Simulation summary

formula & symmetry & case & observed & theory & remark & result \\
\hline
triclinic C$_7$H$_{13}$ClN$_2$O & P$\bar{1}$ & - & - & DFT-HSE06 & - & calculated least direct gap 4.37 eV; calculated band gap with spin-orbit coupling 4.20 eV \\
KCdSeF & P63mc & - & - & DFT-HSE06 & - & calculated least direct gap 2.57 eV; calculated band gap with spin-orbit coupling 2.45 eV; calculated least direct gap with spin-orbit coupling 2.45 eV \\
cubic Cd$_6$MnO$_8$ & Fm$\bar{3}$m & - & - & DFT-HSE06 & - & calculated least direct gap 1.70 eV \\
tetragonal Cs$_2$KCr$_2$Cl$_7$ & I4/mmm & - & - & DFT-HSE06 & - & calculated least direct gap 1.03 eV \\
monoclinic Ca$_2$CoTeO$_6$ & P2$_1$/c & - & - & r²SCAN+U & - & calculated least direct gap 2.78 eV; calculated band gap with spin-orbit coupling 2.78 eV \\
monoclinic GaTe & - & r2SCAN+rVV10 optimized structure & band gap 1.8 eV (layered, 0 K) & mTASK & - & calculated least direct gap 1.93 eV \\
trigonal CeNdGeCl$_2$ & P3m1 & - & - & DFT-HSE06 & 4f levels left out & calculated least direct gap 0.57 eV \\
orthorhombic YSF & Pnma & - & - & DFT-HSE06 & - & calculated least direct gap 4.49 eV; calculated band gap with spin-orbit coupling 4.16 eV \\
Co2CrS4 & Imma & - & - & DFT-HSE06 & - & calculated least direct gap 1.80 eV \\
rhombohedral NaTlCa$_2$Cl$_6$ & R3 & - & - & DFT-HSE06 & - & calculated least direct gap 5.30 eV; calculated band gap with spin-orbit coupling 5.06 eV; calculated least direct gap with spin-orbit coupling 5.06 eV \\
monoclinic Ga$_2$Te$_3$ & Cc & - & Ga2Te3 (sphalerite, F-43m): band gap 1.35 eV (298 K); Ga2Te3 (α, F-43m): density 5.57 g/cm³ (300 K) & HSE06+D3 & - & calculated least direct gap 1.41 eV; calculated band gap with spin-orbit coupling 1.07 eV; density 5.85 g/cm³; energy above competing phases -9 meV/atom \\
orthorhombic MnP$_4$O$_{12}$ & Pbcn & - & - & DFT-HSE06 & - & calculated least direct gap 3.10 eV \\
Fr2EuP2O7 & C2/c & - & - & DFT-HSE06 & - & calculated least direct gap 2.61 eV \\
triclinic MnP$_2$O$_7$ & P$\bar{1}$ & - & - & DFT-HSE06 & - & calculated least direct gap 3.25 eV \\
(NH4)2ThW6(S2)6(S6)S2Br8Cl6 & P-1 & - & - & HSE06+D3 & - & calculated least direct gap 3.07 eV; calculated band gap with spin-orbit coupling 2.96 eV; density 4.41 g/cm³; energy above competing phases 107 meV/atom \\
tetragonal CsRbGeBr$_4$ & I4mm & - & - & DFT-HSE06 & - & calculated least direct gap 1.64 eV; calculated band gap with spin-orbit coupling 1.58 eV \\